Q: What does derived from the RPA on formation and cohesion (on PBEsol's orbitals) give for LiVN2 (lithium vanadium nitride) (No. 33)?
A: The formation energy per N atom by the RPA is -1.48 eV.